Simulation summary

Within DFT-r2SCAN, Zr<sub>2</sub>InC MAX phase (P6<sub>3</sub>/mmc) is found to have a Zr 4d partial density of states at the Fermi level per eV per Zr atom of 0.40, an In 5s partial density of states at the Fermi level per eV per In atom of 0.032, an In 5p partial density of states at the Fermi level per eV per In atom of 0.12 and a C 2p partial density of states at the Fermi level per eV per C atom of 0.029.